{"compound": "HoHSe", "space_group": "P-6m2", "method": "r2SCAN meta-GGA", "remark": "signs depend on the cell's orientation", "ions' part of the Pockels coefficient (r22) [pm/V]": 0.67}
{"compound": "Ca4TbO(BO3)3", "space_group": "Cm", "method": "r2SCAN meta-GGA", "remark": "signs depend on the cell's orientation", "ions' part of the Pockels coefficient (r62) [pm/V]": -0.67, "ions' part of the Pockels coefficient (r42) [pm/V]": -0.58, "ions' part of the Pockels coefficient (r33) [pm/V]": 0.76, "ions' part of the Pockels coefficient (r21) [pm/V]": -0.26, "ions' part of the Pockels coefficient (r31) [pm/V]": 0.61, "ions' part of the Pockels coefficient (r11) [pm/V]": 0.68}
{"compound": "scandium zirconate", "space_group": "P1", "method": "r2SCAN meta-GGA", "remark": "signs depend on the cell's orientation", "ions' part of the Pockels coefficient (r22) [pm/V]": 0.33, "ions' part of the Pockels coefficient (r32) [pm/V]": -0.30, "ions' part of the Pockels coefficient (r11) [pm/V]": 0.26, "ions' part of the Pockels coefficient (r12) [pm/V]": -0.25, "ions' part of the Pockels coefficient (r33) [pm/V]": 0.17, "ions' part of the Pockels coefficient (r43) [pm/V]": -0.10}
{"compound": "Ba3SrMg4F16", "space_group": "Cm", "method": "r2SCAN meta-GGA", "remark": "signs depend on the cell's orientation", "ions' part of the Pockels coefficient (r31) [pm/V]": -1.79, "ions' part of the Pockels coefficient (r13) [pm/V]": 0.67, "ions' part of the Pockels coefficient (r23) [pm/V]": 0.68, "ions' part of the Pockels coefficient (r62) [pm/V]": 0.30, "ions' part of the Pockels coefficient (r33) [pm/V]": -0.39, "ions' part of the Pockels coefficient (r11) [pm/V]": 0.36}
{"compound": "Zn4P6N12Te", "space_group": "I-43m", "method": "r2SCAN meta-GGA", "remark": "signs depend on the cell's orientation", "ions' part of the Pockels coefficient (r41) [pm/V]": -0.13}
{"compound": "Cu2InBSe4", "space_group": "I-4", "method": "r2SCAN meta-GGA", "remark": "signs depend on the cell's orientation", "ions' part of the Pockels coefficient (r51) [pm/V]": 0.01, "ions' part of the Pockels coefficient (r13) [pm/V]": -0.34, "ions' part of the Pockels coefficient (r41) [pm/V]": 1.02, "ions' part of the Pockels coefficient (r63) [pm/V]": -0.09}
{"compound": "InSnO2F", "space_group": "P4mm", "method": "r2SCAN and r2SCAN+rVV10", "remark": "signs depend on the cell's orientation", "ions' part of the Pockels coefficient (r33) [pm/V]": 2.58, "ions' part of the Pockels coefficient (r51) [pm/V]": -3.13, "ions' part of the Pockels coefficient (r13) [pm/V]": 0.70}
{"compound": "Mg3CdSe4", "space_group": "P-43m", "method": "r2SCAN and r2SCAN+rVV10", "remark": "signs depend on the cell's orientation", "ions' part of the Pockels coefficient (r41) [pm/V]": 0.00}